Calculated properties

DFT (r2SCAN) gives Ca4RhAu (space group C2/c) an electric field gradient Vzz at Rh of -10.8 ×10²¹ V/m² and a ηQ(Rh) of 0.29.

DFT (r2SCAN) gives La8RuIn2 (space group C2/m) an electric field gradient Vzz at Ru of 12.0 ×10²¹ V/m², a ηQ(Ru) of 0.71, a modulus of the ruthenium nuclear quadrupole coupling e²Qq/h of 134 MHz, a position of the highest-frequency peak in the ruthenium NQR spectrum of 37.1 MHz, an electric field gradient Vzz at In of 5.13 ×10²¹ V/m² and a ηQ(In) of 0.99.

DFT (r2SCAN) gives orthorhombic strontium palladium germanide (Sr3Pd2Ge3) (space group Cmcm) an electric field gradient Vzz at Pd of 4.99 ×10²¹ V/m², a ηQ(Pd) of 0.38, a modulus of the palladium nuclear quadrupole coupling e²Qq/h of 79.6 MHz and a position of the highest-frequency peak in the palladium NQR spectrum of 23.3 MHz.

r2SCAN+U predicts that CsNaNpCl6 (space group P-31c) has an electric field gradient Vzz at Cs of -3.85 ×10²¹ V/m², a ηQ(Cs) of 0.00, a modulus of the cesium nuclear quadrupole coupling e²Qq/h of 0.320 MHz, a position of the highest-frequency peak in the cesium NQR spectrum of 0.068 MHz, an electric field gradient Vzz at Na of 0.127 ×10²¹ V/m² and a ηQ(Na) of 0.00.

DFT (r2SCAN) predicts that trigonal Y-Zn-Al compound Y3ZnAl2 (space group P-3m1) has an electric field gradient Vzz at Zn of 0.20 ×10²¹ V/m², a ηQ(Zn) of 0.00, a modulus of the zinc nuclear quadrupole coupling e²Qq/h of 0.593 MHz and a position of the highest-frequency peak in the zinc NQR spectrum of 0.178 MHz.

DFT (r2SCAN) gives tetragonal GaSb4F13 (space group I-4) an electric field gradient Vzz at Ga of -1.86 ×10²¹ V/m², a ηQ(Ga) of 0.00, a modulus of the gallium nuclear quadrupole coupling e²Qq/h of 7.68 MHz, a position of the highest-frequency peak in the gallium NQR spectrum of 3.84 MHz, an electric field gradient Vzz at Sb of -36.6 ×10²¹ V/m² and a ηQ(Sb) of 0.11.

r2SCAN+rVV10 gives triclinic C12H16AuNS (space group P-1) an electric field gradient Vzz at N of 0.81 ×10²¹ V/m², a modulus of the nitrogen nuclear quadrupole coupling e²Qq/h of 0.399 MHz, an electric field gradient Vzz at S of 17.9 ×10²¹ V/m² and a ηQ(S) of 0.58.

DFT (r2SCAN) predicts that cubic Ti-Ni-Zn compound Ti6Ni7Zn16 (space group Fm-3m) has an electric field gradient Vzz at Ti of 3.27 ×10²¹ V/m², a ηQ(Ti) of 0.00, a modulus of the titanium nuclear quadrupole coupling e²Qq/h of 19.5 MHz and a position of the highest-frequency peak in the titanium NQR spectrum of 4.19 MHz.

DFT (r2SCAN) gives tetragonal Sc-Ir-Al compound Sc2IrAl (space group P4/mmm) an electric field gradient Vzz at Sc of 0.61 ×10²¹ V/m², a ηQ(Sc) of 0.00, a modulus of the scandium nuclear quadrupole coupling e²Qq/h of 3.24 MHz, a position of the highest-frequency peak in the scandium NQR spectrum of 0.695 MHz, an electric field gradient Vzz at Al of 0.54 ×10²¹ V/m² and a ηQ(Al) of 0.00.

r2SCAN+rVV10 predicts that triclinic GaCuICl3 (space group P1) has an electric field gradient Vzz at Cu of 0.90 ×10²¹ V/m², a ηQ(Cu) of 0.89, a modulus of the copper nuclear quadrupole coupling e²Qq/h of 4.81 MHz, a position of the highest-frequency peak in the copper NQR spectrum of 2.70 MHz, an electric field gradient Vzz at Ga of -0.90 ×10²¹ V/m² and a ηQ(Ga) of 0.45.

DFT (r2SCAN) predicts that Sc2HfIr2 (space group P-3m1) has an electric field gradient Vzz at Sc of -2.58 ×10²¹ V/m², a ηQ(Sc) of 0.00, a modulus of the scandium nuclear quadrupole coupling e²Qq/h of 13.7 MHz, a position of the highest-frequency peak in the scandium NQR spectrum of 2.94 MHz and a ηQ(Hf) of 0.00.

r2SCAN+rVV10 gives trigonal cesium thallium calcium bromide (Cs3TlCa2Br9) (space group P-3m1) an electric field gradient Vzz at Tl of -0.27 ×10²¹ V/m², a ηQ(Tl) of 0.92, an electric field gradient Vzz at Ca of 0.127 ×10²¹ V/m², a ηQ(Ca) of 0.50, a modulus of the calcium nuclear quadrupole coupling e²Qq/h of 0.125 MHz and a position of the highest-frequency peak in the calcium NQR spectrum of 0.026 MHz.